Calculated properties

Q: What does rVV10 give for Mg(OH)2 [Fdd2]?
A: The unit cell volume is 303.2 Å³ and the number of formula units Z is 8.